DFT results

With r2SCAN, we obtain for Mg2SiO4 in P-3m1 (temp. 300 K) an upper cut-off frequency enclosing 50% of the integrated spectral thermal conductivity κ(ω) for 100 nm grains of 150 cm-1 and an upper cut-off frequency enclosing 90% of the integrated spectral thermal conductivity κ(ω) for 100 nm grains of 341 cm-1.